Computed values

[DFT-r2SCAN] tetragonal cadmium diarsenide in I4₁22, no. 98: cell volume V = 305.5 Å³, number of formula units Z = 4
[DFT-r2SCAN] tetragonal La₂RuGa₁₂ in P4/nbm, no. 125: volume of the unit cell = 587.4 Å³, number of atoms in the cell = 30
[r2SCAN+rVV10] triclinic CaSb₂F₈ in P1, no. 1: unit cell volume = 156.0 Å³, number of formula units Z = 1, volume per atom = 14.18 Å³
[MACE-MPA-0 (machine-learned potential)] tetragonal MnCu₂Ga in P4/mmm, no. 123 (remark: not the ground state): cell volume V (Z = 1) = 52.35 Å³